DFT results

1. In2TiO5 (indium titanate) (Pnma), Va_In⁰ defect, Wyckoff 4c, x = 0.1, y = 0.25, z = 0.08, indium-rich: r2SCAN E_f (unrelaxed) 10.59 eV, change in net magnetic moment 1 Bohr magnetons
2. K3NpPu3Se8 (R-3m): r2SCAN+rVV10 valence-band hole effective mass within the ab plane 1.2 m_e